Computed values

| formula | theory | remark | refractive index at 1550 nm |
|---|---|---|---|
| amorphous Si33Se57Te10 | r2SCAN with HSE06's shift | a learned potential made the glass | 2.173 |
| amorphous As5S85Se10 | r2SCAN with HSE06's shift | a learned potential made the glass | 2.129 |